DFT results

[r²SCAN] ZrTiAu6 (space group C2/m): heat of formation = -0.4 eV atom⁻¹
[r²SCAN with HSE06 band edges] MgBeSe2 (space group I-42d), Al substituting for Mg, in the growth that favours it most (remark: further charges may be stable): defect formation energy of the +1 charge state for E_F at the valence band edge = -1.89 eV, defect formation energy of the -1 charge state for E_F at the valence band edge = 5.08 eV
[r²SCAN] YbAsO4 (space group I41/amd), at 600 K: phonon thermal conductivity = 4.5 W/(m K), κ_L (isotopically pure) = 4.5 W/(m K), lattice thermal conductivity including grain-boundary scattering (100 nm grains) = 3.5 W/(m K), thermal diffusivity of the lattice = 1.5 mm²/s, constant-volume volumetric heat capacity ρc_v = 2.96 MJ/(m³ K), heat-capacity-weighted anharmonic phonon linewidth as a percentage of frequency = 3.7
[r²SCAN] TiMoN2 (space group P4/mmm): absorption cross section per unit volume of a small sphere in water from 400 to 700 nm = 29 μm²/μm³, absorption cross section per unit volume of a small sphere in water from 700 to 1350 nm = 2.3 μm²/μm³
[r²SCAN+rVV10 shifted to the HSE06 gap] NaTlThCl6 (space group P-31c): ordinary-ray index of refraction at a wavelength of 589 nm = 1.76, refractive index n in the crystallographic c direction at λ = 589 nm = 1.75
[r²SCAN] LaZrZn17 (space group R3m): volume = 15 Å3/atom
[r²SCAN] Sc4MgNi5 (space group P4/mmm): dip position in the reflection spectrum = 510 nm, R at the reflectance dip = 36 %
[r²SCAN] HgCd2SSe2 (space group Cm): aggregate shear-wave velocity V_S = 1.577 km s⁻¹, Debye temperature Θ_D from the average sound velocity = 174.7 K
[r²SCAN] Li6AcSb3 (space group R-3m), elements: metals: formation energy E_f of the most favorable swap defect between two different elements = 2.30 eV
[r²SCAN] CsRe(H3PO4)(HPO4)2 (space group P-1): specific heat c_v at 298 K = 0.497 kJ/(kg K)
[r²SCAN] V5RhGe2 (space group P-4m2): bare plasma frequency ω_pl = 3.52 eV, RMS Fermi velocity = 2.86 ×10⁵ m/s, bulk resistivity × electron mean free path = 12.1 ×10⁻¹⁶ Ω m², minimum plasma frequency = 3.43 eV, maximum plasma frequency = 3.56 eV, best-axis ρλ = 12.1 ×10⁻¹⁶ Ω m²
[HSE06] LuAuO (space group P4/nmm), on the lattice of LaAuO: calculated bandgap = 0.0 eV